Simulation summary

Within rev-vdW-DF2, tetragonal Li2H(OH) (P4/nmm, No. 129) is found to have an average volume per atom of 10.7 Å³ per atom. rhombohedral Ti4SnC3 (R-3m, No. 166) was studied in r2SCAN meta-GGA, where its average volume per atom equals 12.6 Å³ per atom. RbLiSiP2 (Cmme) was studied in r²SCAN+rVV10, where its calculated density equals 2.68 g/cm³, its decomposition energy ΔEd (compound minus competing phases) equals -52 meV atom⁻¹ and its E_coh per atom equals 3.54 eV per atom. Sr7Tl6I2 (I4/mmm) was studied in r²SCAN+rVV10, where its calculated density equals 6.81 g/cm³, its decomposition energy ΔEd (compound minus competing phases) equals 36 meV atom⁻¹, its E_coh per atom equals 2.82 eV per atom and its density of states at the Fermi energy equals 0.40 per eV per atom.